Computed values

Task: estimate the r2SCAN+rVV10 result for amorphous B75Si25 at 2.494 g/cm³ (remark: a learned potential made the glass).
Answer: phonon contribution to the entropy at 300 K 1.26 k_B per atom and zero-point energy (ZPE) 103 meV atom⁻¹

Q: What does r2SCAN+rVV10 give for a-Si$_{0.5}$Ge$_{0.22}$Ti$_{0.22}$Ba$_{0.06}$O$_x$ (remark: a learned potential made the glass)?
A: The phonon contribution to the entropy at 300 K is 2.04 k_B per atom and the zero-point energy (ZPE) is 89.9 meV atom⁻¹.

Q: What does r2SCAN+rVV10 give for amorphous tin zinc indium oxide (Zn/(Sn+Zn+In) = 0.23, In/(Sn+Zn+In) = 0.19) (remark: a learned potential made the glass)?
A: The phonon contribution to the entropy at 300 K is 2.51 k_B per atom and the zero-point energy (ZPE) is 65.3 meV atom⁻¹.

Task: estimate the r2SCAN+rVV10 result for a-Ge–Sb–Se (13 at.% Ge, 7 at.% Sb and 80 at.% Se) (remark: a learned potential made the glass).
Answer: phonon contribution to the entropy at 300 K 5.16 k_B per atom and zero-point energy (ZPE) 25.6 meV atom⁻¹

Q: What does r2SCAN+rVV10 give for a-Sb–Se (6 at.% Sb and 94 at.% Se) (remark: a learned potential made the glass)?
A: The phonon contribution to the entropy at 300 K is 5.42 k_B per atom and the zero-point energy (ZPE) is 23.5 meV atom⁻¹.

Q: What does r2SCAN+rVV10 give for amorphous lanthanum zirconium oxynitride (La$_{0.9}$Zr$_{0.1}$O$_{0.791}$N$_{0.506}$) (remark: a learned potential made the glass)?
A: The phonon contribution to the entropy at 300 K is 3.30 k_B per atom and the zero-point energy (ZPE) is 47.9 meV atom⁻¹.

Q: What does r2SCAN+rVV10 give for a-Ge–Te–Se (34 at.% Ge, 24 at.% Te and 42 at.% Se) (remark: a learned potential made the glass)?
A: The phonon contribution to the entropy at 300 K is 5.08 k_B per atom and the zero-point energy (ZPE) is 25.6 meV atom⁻¹.

Q: What does r2SCAN+rVV10 give for a-Ge–Sb–Se (33 at.% Ge, 20 at.% Sb and 47 at.% Se) (remark: a learned potential made the glass)?
A: The phonon contribution to the entropy at 300 K is 5.05 k_B per atom and the zero-point energy (ZPE) is 24.5 meV atom⁻¹.

Q: What does r2SCAN+rVV10 give for amorphous Si62P30Y8 oxide (remark: a learned potential made the glass)?
A: The phonon contribution to the entropy at 300 K is 1.79 k_B per atom and the zero-point energy (ZPE) is 103 meV atom⁻¹.

Q: What does r2SCAN+rVV10 give for a-Si$_{0.52}$B$_{0.34}$Mg$_{0.14}$O$_x$ (remark: a learned potential made the glass)?
A: The phonon contribution to the entropy at 300 K is 1.71 k_B per atom and the zero-point energy (ZPE) is 109 meV atom⁻¹.

Task: estimate the r2SCAN+rVV10 result for amorphous zinc indium tin oxide (In/(Zn+In+Sn) = 0.17, Sn/(Zn+In+Sn) = 0.08) (remark: a learned potential made the glass).
Answer: phonon contribution to the entropy at 300 K 2.80 k_B per atom and zero-point energy (ZPE) 58.4 meV atom⁻¹

Q: What does r2SCAN+rVV10 give for amorphous Ge43Si24Se33 (remark: a learned potential made the glass)?
A: The phonon contribution to the entropy at 300 K is 4.02 k_B per atom and the zero-point energy (ZPE) is 36.5 meV atom⁻¹.

Task: estimate the r2SCAN+rVV10 result for a-Hf$_{0.33}$Al$_{0.29}$La$_{0.25}$Zr$_{0.13}$O$_x$ (remark: a learned potential made the glass).
Answer: phonon contribution to the entropy at 300 K 2.39 k_B per atom and zero-point energy (ZPE) 69.6 meV atom⁻¹

Q: What does r2SCAN+rVV10 give for a-Si–C–O–H (19 at.% Si, 53 at.% C, 9 at.% O and 19 at.% H, 2.348 g/cc) (remark: a learned potential made the glass)?
A: The phonon contribution to the entropy at 300 K is 0.983 k_B per atom and the zero-point energy (ZPE) is 162 meV atom⁻¹.

Q: What does r2SCAN+rVV10 give for a-Si–Te (34 at.% Si and 66 at.% Te) (remark: a learned potential made the glass)?
A: The phonon contribution to the entropy at 300 K is 4.91 k_B per atom and the zero-point energy (ZPE) is 31.4 meV atom⁻¹.

Task: estimate the r2SCAN+rVV10 result for amorphous indium zinc oxide (Zn/(In+Zn) = 0.27) (remark: a learned potential made the glass).
Answer: phonon contribution to the entropy at 300 K 2.78 k_B per atom and zero-point energy (ZPE) 58.7 meV atom⁻¹

Q: What does r2SCAN+rVV10 give for a-ZnAlO$_x$ (Zn:Al = 79:21) (remark: a learned potential made the glass)?
A: The phonon contribution to the entropy at 300 K is 2.56 k_B per atom and the zero-point energy (ZPE) is 65.6 meV atom⁻¹.

Task: estimate the r2SCAN+rVV10 result for a-Si$_{0.68}$Nb$_{0.27}$La$_{0.05}$O$_x$ (remark: a learned potential made the glass; the cells have voids).
Answer: phonon contribution to the entropy at 300 K 2.00 k_B per atom and zero-point energy (ZPE) 92.8 meV atom⁻¹

Task: estimate the r2SCAN+rVV10 result for a-SnSiZnO$_x$ (Sn:Si:Zn = 79:13:8) (remark: a learned potential made the glass).
Answer: phonon contribution to the entropy at 300 K 2.31 k_B per atom and zero-point energy (ZPE) 73.0 meV atom⁻¹

Task: estimate the r2SCAN+rVV10 result for amorphous tin zinc oxide (Zn/(Sn+Zn) = 0.41) (remark: a learned potential made the glass).
Answer: phonon contribution to the entropy at 300 K 2.51 k_B per atom and zero-point energy (ZPE) 65.1 meV atom⁻¹

Task: estimate the r2SCAN meta-GGA result for Fe–Hf–B amorphous alloy (76 at.% Fe, 12 at.% Hf and 12 at.% B) (remark: a learned potential made the glass).
Answer: phonon contribution to the entropy at 300 K 3.44 k_B per atom and zero-point energy (ZPE) 41.8 meV atom⁻¹

Q: What does r2SCAN+rVV10 give for amorphous silicon boron oxynitride (Si$_{0.77}$B$_{0.23}$O$_{0.754}$N$_{0.754}$) (remark: a learned potential made the glass)?
A: The phonon contribution to the entropy at 300 K is 1.36 k_B per atom and the zero-point energy (ZPE) is 114 meV atom⁻¹.

Q: What does r2SCAN+rVV10 give for amorphous silicon-nitrogen (65 at.% Si and 35 at.% N, 2.270 g/cc) (remark: a learned potential made the glass)?
A: The phonon contribution to the entropy at 300 K is 1.78 k_B per atom and the zero-point energy (ZPE) is 85.0 meV atom⁻¹.

Q: What does r2SCAN+rVV10 give for a-SiNH (atomic ratio Si:N:H = 55:8:37, 2.264 g/cc) (remark: a learned potential made the glass)?
A: The phonon contribution to the entropy at 300 K is 1.62 k_B per atom and the zero-point energy (ZPE) is 127 meV atom⁻¹.